Simulation summary

Crystal & Symmetry & Case & Theory & Remark & Result & observed \\
\hline
Bi2 Sr1 Zn1 & I4/mmm, tetragonal & - & G0W0 from r2SCAN & - & G0W0 band narrowing at the Fermi level (r2SCAN starting point) -5 %; G0W0 occupied bandwidth (r2SCAN starting point) 5.40 eV; quasiparticle renormalization factor Z at E$_F$ from G₀W₀ on top of r²SCAN 0.715 & - \\
Au1 Ir1 Sr4 & P4/mmm, tetragonal & - & PET-OMat-S (machine-learned potential) & - & atomic volume 35 Å3/atom & - \\
Ba6 O8 Zr1 & Fm$\bar{3}$m, cubic & - & DD-RSH-CAM+SOC & - & calculated E$_{gap}$ 5.3 eV & - \\
Ba1 Mg12 & I4/mmm, tetragonal & - & r²SCAN & - & free-carrier plasma frequency 4.00 eV; rms electron group velocity at E$_F$ 6.36 ×10⁵ m/s; λ × ρ$_0$ 21.3 ×10⁻¹⁶ Ω m²; plasma frequency along the direction where it is lowest 3.44 eV; maximum plasma frequency 4.95 eV; ρ × λ (best axis) 15.0 ×10⁻¹⁶ Ω m² & - \\
In6 La1 Mg6 & Immm, orthorhombic & - & r²SCAN & - & imaginary part of the dielectric constant due to interband transitions at 0.5 eV 129; imaginary part of the dielectric constant due to interband transitions at 0.75 eV 78; imaginary part of the dielectric constant due to interband transitions at 1 eV 52; imaginary part of the dielectric constant due to interband transitions at 1.25 eV 40; imaginary part of the dielectric constant due to interband transitions at 1.5 eV 41; imaginary part of the dielectric constant due to interband transitions at 2 eV 27 & - \\
β-Si$_3$N$_4$ & - & pair made of a Hf atom occupying a Si lattice site and a Si-site vacancy (Hf$_\text{Si}$–V$_\text{Si}$) & HSE & Hf_Si–v_Si(-4) may not be converged; Hf_Si–v_Si can rearrange into a lower defect & μ$_{spin}$(q = -4) 0 μ_B & - \\
VPt2Sb3 & P21/m & - & r2SCAN+rVV10 & - & net magnetic moment μ 0.0 μ_B/atom & - \\
Ba2Se3S & P1 & - & r2SCAN and r2SCAN+rVV10 & - & highest linear electro-optical (Pockels) coefficient 1.61 pm/V; largest EO figure of merit n³r 26.1 pm/V; max. EO figure of merit n³r/ε$_r$ (ε$_r$ parallel to the field) 2.54 pm/V & - \\
PtSe$_2$/SnSe$_2$ bilayer & - & - & r2SCAN+rVV10 with HSE06 band edges & - & conduction band offset (PtSe$_2$ relative to SnSe$_2$) 0.967 eV & - \\
rock salt MnS & - & - & r²SCAN & - & energy above the convex hull 45 meV atom⁻¹; cohesive energy E$_c$ 4.17 eV per atom; density 4.19 g cm⁻³ & cohesive energy 773.7 kJ/mol (298 K), density 3990 kg/m³ (298 K) \\
Ba2 Mg1 O6 Rh1 & Fm$\bar{3}$m, cubic & - & r²SCAN & - & V$_{zz}$ at the Ba nucleus 0.71 ×10²¹ V/m²; asymmetry parameter of the electric field gradient at Ba 0.00; unsigned quadrupole coupling constant (QCC) of Ba 4.05 MHz; frequency of the uppermost Ba NQR line 2.03 MHz; V$_{zz}$ at the Mg nucleus 0.00 ×10²¹ V/m²; V$_{zz}$ at the Rh nucleus -0.015 ×10²¹ V/m² & - \\
Ba1 F4 Pd1 & I4/mcm, tetragonal & - & r²SCAN & - & centroid of the Ba-projected phonon DOS 103 cm⁻¹; centroid of the Pd-projected phonon DOS 184 cm⁻¹; centroid of the F-projected phonon DOS 272 cm⁻¹ & - \\
Gd1 Ge1 Pt1 & Pnma, orthorhombic & - & r²SCAN & - & elastic stiffness C11 177 GPa; elastic stiffness C12 69.7 GPa; elastic stiffness C13 80.0 GPa; elastic stiffness C22 223 GPa; elastic stiffness C23 120 GPa; elastic stiffness C33 207 GPa & - \\
In1 Pd1 Pt1 Y1 & P$\bar{6}$m2, hexagonal & - & r²SCAN & metallic, and in good metals electrons carry most of the heat & Pugh's ductility index (B/G) 3.21; longitudinal sound velocity v$_L$ 4.07 km/s; shear-wave speed c$_s$ 1.91 km/s; average acoustic velocity 2.15 km/s; Debye temperature θ$_D$ 235 K; minimum lattice thermal conductivity 0.59 W/(m K) & - \\
Mg5Ag6Al & Immm & - & HISS & - & atomic volume 18 Å3/atom & - \\
Fm$\bar{3}$m PbTe(100) grown on Fm$\bar{3}$m NdN(100) & - & - & r2SCAN+rVV10 with HSE06 band edges & 4f levels left out & valence band offset (PbTe relative to NdN) -0.115 eV; conduction band offset (PbTe relative to NdN) -0.225 eV & - \\
Al2 Y3 Zn1 & P$\bar{3}$m1, trigonal & - & r²SCAN & - & g(E$_F$) 0.47 per eV per atom & - \\
Lu6 Se5 & C2/m, monoclinic & - & HSE & - & atomic volume 23 Å3/atom & - \\
Pm$\bar{3}$m SmRh(110) on top of P2$_1$3 CoSi(110) & - & - & r2SCAN+rVV10 & - & ideal work of separation 3.30 J/m^2; smallest cross-interface atomic separation 2.31 angstrom; junction contact potential -1.72 eV & - \\
C1 K2 N2 & C2/m, monoclinic & - & r²SCAN & - & elastic stiffness C11 65.2 GPa; elastic stiffness C12 12.4 GPa; elastic stiffness C13 27.4 GPa; elastic stiffness C22 65.3 GPa; elastic stiffness C23 14.9 GPa; elastic stiffness C33 71.7 GPa & - \\
Al1 Ca5 & Pnma, orthorhombic & - & r²SCAN & - & d(log moment)/d(log volume) -0.20; bulk modulus under hydrostatic loading 20.2 GPa & - \\
I3 La3 Sb1 & I4$_1$32, cubic & - & r2SCAN+rVV10 & - & Bader volume averaged over La sites 25.8 Å3; Bader volume averaged over Sb sites 43.1 Å3; Bader volume averaged over I sites 47.7 Å3 & - \\
I6 In1 Rb2 Ti1 & P$\bar{1}$, triclinic & - & r2SCAN+U+rVV10 shifted to the HSE06 gap & - & calculated absorption onset energy minus bandgap 0.00 eV; direct absorption edge (α = 10 μm⁻¹) 2.54 eV; coefficient of direct absorption for 589 nm light 8.6 per μm; limiting efficiency of a 0.5-micrometre-thick solar cell based on the direct absorption spectrum 28.5 % & - \\
Al3 Zn1 (010) surface & C2/m, monoclinic & d$_{slab}$ = 8.4 Å & HSE & doubtful: it includes the strain energy of another functional's geometry & surface energy 0.9 J/m^2 & - \\
Al1 In4 Sr2 Zn3 & P$\bar{4}$m2, tetragonal & - & r²SCAN & - & Zn–In nearest-neighbor distance 2.65 angstrom; In–Al nearest-neighbor distance 2.77 angstrom; Sr–Zn nearest-neighbor distance 3.44 angstrom & - \\
CrVMoO7 & P-1 & - & r2SCAN+U & - & energy above the convex hull 5 meV atom⁻¹; density 3.70 g cm⁻³ & - \\
O6 Sc1 Ta1 Ti1 & P4$_2$nm, tetragonal & negative charge carriers (e⁻) & HSE06+SOC & - & S at carrier concentration 1e+18 cm⁻³ and T = 300 K -679 uV/K; S at carrier concentration 1e+19 cm⁻³ and T = 300 K -481 uV/K; S at carrier concentration 1e+20 cm⁻³ and T = 300 K -285 uV/K; S at carrier concentration 1e+21 cm⁻³ and T = 300 K -105 uV/K & - \\
Mn4 S8 Zn1 & R$\bar{3}$m, rhombohedral & - & HSE & - & calculated E$_{gap}$ 0.0 eV & - \\
YCuSn2 & P4/nmm & - & r²SCAN & - & resistivity–mean free path product along the worst axis 34.9 ×10⁻¹⁶ Ω m² & - \\
thiospinel Ni$_2$CoS$_4$ & Fd$\bar{3}$m, cubic & - & r²SCAN & - & d(log moment)/d(log volume) 2.38; bulk modulus under hydrostatic loading 87.3 GPa & - \\
Bi2 In1 Rb3 S6 & C2/m, monoclinic & - & r2SCAN+rVV10 & - & unsigned quadrupole coupling constant (QCC) of In 31.7 MHz; frequency of the uppermost In NQR line 5.22 MHz & - \\
C$_5$H$_8$BF$_3$N$_2$ & P2$_1$/m, monoclinic & - & r2SCAN+rVV10 & - & Bader volume averaged over C sites 9.6 Å3; Bader volume averaged over H sites 5.9 Å3; Bader volume averaged over B sites 1.2 Å3; Bader volume averaged over N sites 10.9 Å3; Bader volume averaged over F sites 15.9 Å3 & - \\